DFT results

Crystal, Symmetry, System, Method, Remark, Result
orthorhombic perovskite dysprosium cobaltite, -, at 300 K, r²SCAN+U, -, force from third-order IFCs as % of that from second-order IFCs at classical thermal displacements 14; Γ_4ph as a percentage of Γ_total for heat-carrying phonons 5; percent of lattice heat conduction due to interband phonon tunneling 4
Hf2 Pd9 Pt3 Sc2, "Cm, no. 8", -, DFT (PBEsol), -, density of states N(E) averaged over approximately EF ± 0.4 eV 0.484 states/eV per atom; relative energy vs. I4/mmm ordering 1.560 meV per atom
Au4 Ba1 Sr1, "Immm, no. 71", -, r2SCAN meta-GGA, -, "spectral extent of optical hyperbolicity 0.00 eV; mean ε2 over 800–2500 nm (interband only, no Drude term) 13"
Ba1 Ca3 Se4, "P63/mmc, no. 194", -, r²SCAN+rVV10, without LO-TO splitting, highest optical phonon frequency at Γ 256 1/cm
zinc-blende boron nitride, -, "palladium diffusing interstitially, doubly positive, unpaired electrons: 2", CCSD(T) embedded in RPA+, "If the spin changes on the way, to 0 unpaired electrons, the barrier in r2SCAN could be as low as 2.29 eV; In HSE06 the form with 0 unpaired electrons is 0.10 eV lower, and its own barrier is 2.36 eV; The program warned of lost_moment; The program warned of embedding_orbital_count_uncertain and lost_moment; this method missed its lab check", Em (3D) 2.14 eV
Cu2 O14 Sr9 Zn4, "C2/m, no. 12", "V_{O}^{0}, site 4i at 0.08 0 0.59, O-rich", r2SCAN meta-GGA, -, E_f (unrelaxed) 4.69 eV; change in net magnetic moment 0.0 Bohr magnetons
Sr7Mn4O12, P21/c, "(010) surface, ending in O over O, SrMn and O, from the bulk band edges", r²SCAN+U, -, surface IP 3.97 eV
Al1 Cu1 Pt2 Y1, "I-4m2, no. 119", -, r2SCAN meta-GGA, -, lightness in the CIE L*a*b* color space 78; color coordinate a* 5; b* coordinate in CIELAB colour space 5; CIELAB chroma 7
RuPt14Pd, P4/mmm, -, r2SCAN meta-GGA, -, lattice parameter a 5.546 Å; length of lattice vector c 7.875 Å
Ni1 Y2 Zn3, "Pmm2, no. 25", -, r2SCAN meta-GGA, -, modulus of rigidity (G) 28.0 GPa; elastic modulus (E) 75.0 GPa; transverse contraction ratio 0.34; ρ 6.23 g/cm3; bulk modulus under hydrostatic loading 74.6 GPa; universal anisotropic index 0.45
Al1 In1 N2, "Pmc21, no. 26", Mn_{In}, r²SCAN with HSE06 band edges, -, ZPL energy for electron capture by the +1 charge state 1.27 eV
Fe2 O14 Zn11, "R3m, no. 160", -, r²SCAN+U, -, volume per atom 11.6 Å³/atom
Sb1 Ta2 V1, "Ama2, no. 40", -, r2SCAN meta-GGA, -, number of electrons in occupied 5p states per Sb atom 3.5; mean energy of the filled antimony 5p states measured from the Fermi level -4.64 eV
Cu3 Sn1, "I4/mmm, no. 139", 119Sn Mössbauer spectrum, r2SCAN meta-GGA, -, "δIS (Sn, rel. to CaSnO3 or SnO2) 1.50 mm/s"
La2SiO5 (lanthanum oxyorthosilicate), "P21/c, no. 14", "Si 2p, reference: silicon, in space group 227", r2SCAN meta-GGA, -, binding energy relative to the valence band maximum 98.88 eV; core-level shift 0.09 eV; initial-state BE shift -1.85 eV; screening correction to the initial-state core-level shift 1.94 eV
Cu2HgSiTe4(110)/BaSiO3(001) interface, -, -, r²SCAN+rVV10, -, ideal work of separation (W_sep) 0.458 J/m2; shortest film–substrate distance 1.91 Å; interface dipole barrier 1.56 eV